Calculated properties

Q: What does PW91 give for cristobalite-type GeO$_2$ (P4$_1$2$_1$2)?
A: The unit cell volume (12 atoms) is 189.7 Å³ and the volume per atom is 15.80 Å³.

Task: estimate the DFT (r2SCAN) result for KLaRu$_2$O$_6$ (Amm2).
Answer: unit cell volume (Z = 2) 244.5 Å³